PBEsol predicts that Pd₂Co₃Si₅ (C2/m, monoclinic) has a conventional cell volume (20 atoms) of 249.1 Å³.

HSEsol predicts that CrCuSr₂O₃S (P4/nmm, tetragonal) has a conventional cell volume (Z = 2) of 226.2 Å³.

r2SCAN+U gives Mn₆Pb₆O₁₉ (R-3m, rhombohedral) a conventional cell volume (hexagonal axes, 93 atoms) of 1201 Å³.

PBEsol gives α-AlF3 (R-3c) a conventional cell volume (hexagonal axes) of 265.0 Å³ and a number of formula units Z of 6.

r²SCAN gives Al₂InTlRh₈Sc₄ (I4/mmm, tetragonal) a conventional cell volume of 501.4 Å³, a number of atoms in the cell of 32 and a volume per atom of 15.67 Å³.

r²SCAN gives Pd₅Ge (C2/m, monoclinic) a conventional cell volume (24 atoms) of 358.6 Å³ and a volume per atom of 14.94 Å³.

r2SCAN+D4 gives rock-salt CaTe a conventional cell volume (Z = 4) of 257.6 Å³.

PET-OMat-S (machine-learned potential) gives Ca₄K₄AsP₃ (Amm2, orthorhombic) a conventional cell volume (24 atoms) of 775.1 Å³.